Computed values

CoFe2Cu2 (P2/m) / PET-OMat-S (machine-learned potential) (remark: doubtful: the cell and its end members may not have kept one structure) / energy of mixing from CoCu4 and CoFe4 in the R-3m structure: 45.69 meV/atom